Computed values

HSE run on SrLaPt2P2 [P-3m1], +1% biaxial strain in the (0001) plane finished: density of states within about 0.2 eV of the Fermi level = 0.154 states/eV per atom
r²SCAN run on Rh2Mg2Ca [P4/mbm] finished: quadrupole coupling size (Mg) = 3.11 MHz, highest NQR line (Mg) = 0.843 MHz, field gradient Vzz (Rh) = -9.27 ×10²¹ V/m², field gradient's asymmetry (Rh) = 0.72
r²SCAN run on GaIr4Ca2P3 [P-4m2] finished: resistivity times mean free path along worst axis = 66.8 ×10⁻¹⁶ Ω m²
r²SCAN+D3(BJ) run on B20 ruthenium monosilicide, rhodium on the ruthenium site (Rh_{Ru}), site fraction 1/16 finished: substitution energy = -0.02 eV